Calculations on Si5O13C2 (space group C2, monoclinic) with hybrid DFT (HSE06) yield a calculated electronic band gap of 5.79 eV. Calculations on Rb2SiAs2 (space group Ibam) with hybrid DFT (HSE06) yield a calculated electronic band gap of 1.71 eV. With HSE06+D3, we obtain for defect chalcopyrite Ga2ZnS4 (space group I-4, tetragonal) a calculated electronic band gap of 3.69 eV. With DFT-LDA, we obtain for Ta2LuYS8 (space group P2/m, monoclinic) (SL with (m, n) = (1, 1)) a calculated electronic band gap of 0.15 eV. Calculations on Cl (space group Pbca, orthorhombic) (at 8 GPa) with HSE06+D3 yield a calculated electronic band gap of 3.38 eV. With hybrid DFT (HSE06), we obtain for TiS2O8 (space group R3, rhombohedral) a calculated electronic band gap of 3.96 eV. Calculations on Sb2AsS2 (space group C2/m) with QSGW yield a calculated electronic band gap of 0.76 eV. With hybrid DFT (HSE06), we obtain for C5H7NO (space group P21/c, monoclinic) a calculated electronic band gap of 4.37 eV. Calculations on PdS6I2 (space group P-1) with hybrid DFT (HSE06) yield a calculated electronic band gap of 1.56 eV. With hybrid DFT (HSE06), we obtain for ZnBa2P2 (space group Cmc21, orthorhombic) a calculated electronic band gap of 0.68 eV. Calculations on InCdLiSe3 (space group Cm, monoclinic) ((010) plane strained biaxially by +1%) with HSEsol yield a calculated electronic band gap of 1.85 eV. Calculations on TiAg2Na2S4 (space group C222, orthorhombic) with HSE12s+SOC yield a calculated electronic band gap of 2.23 eV.